Calculated properties

tetragonal Ca3SbF4 [P4/mmm] by r2SCAN+rVV10 => magnetic moment 0.00 μ_B/atom
2H-niobium disulfide by r2SCAN => magnetic moment 0.00 μ_B/atom
orthorhombic ReHg4O4 [Fddd] by r2SCAN => magnetic moment 0.00 μ_B/atom
Heusler PbPd2Lu by r2SCAN => magnetic moment 0.00 μ_B/atom
KBiF4 [P21] by PBE0 => magnetic moment 0.00 μ_B/atom
monoclinic Fe2NaKO4 [Pc] by PBE => magnetic moment 0.00 μ_B/atom
rhombohedral barium cyanamide [R3m] by r2SCAN => magnetic moment 0.00 μ_B/atom
orthorhombic thallium cadmium triiodide [Pnma] by r2SCAN => magnetic moment 0.00 μ_B/atom
tetragonal ScMg4O4N [I4/m] by r2SCAN => magnetic moment 0.00 μ_B/atom
hexagonal NiZrGe [P63mc] by PBE => magnetic moment 0.00 μ_B/atom
cubic tungsten(III) chloride [Pm-3m] by r2SCAN+U => magnetic moment 0.00 μ_B/atom
rhombohedral KBBF [R-3c] by r2SCAN+rVV10 => magnetic moment 0.00 μ_B/atom
tetragonal calcium disilicide [I41/amd] by r2SCAN+rVV10 => magnetic moment 0.00 μ_B/atom
monoclinic TiNi2Li2O5 [C2/c] by r2SCAN+U => magnetic moment 0.00 μ_B/atom
trigonal ZnPtRb2 [P-3m1] by r2SCAN+rVV10 => magnetic moment 0.00 μ_B/atom
cubic InLi2Sb [Fm-3m] by r2SCAN+rVV10 => magnetic moment 0.00 μ_B/atom
HfPdGe [P21/m] by r2SCAN => magnetic moment 0.00 μ_B/atom
tetragonal barium hydride iodide [P4/nmm] by HSE06+D3 => magnetic moment 0.00 μ_B/atom
rhombohedral InCdAsS [R3m] by r2SCAN+rVV10 => magnetic moment 0.00 μ_B/atom
LiZnSiPN4 [Pc] by r2SCAN+rVV10 => magnetic moment 0.00 μ_B/atom
hexagonal PtPuLi [P63/mmc] by PBE => magnetic moment 0.00 μ_B/atom
tetragonal V2KF7 [I4/mmm] by r2SCAN+U => magnetic moment 0.00 μ_B/atom
orthorhombic FeLiP [Pnma] by r2SCAN => magnetic moment 0.00 μ_B/atom
hexagonal Al3Pt2NiSc3 [P-62m] by r2SCAN => magnetic moment 0.00 μ_B/atom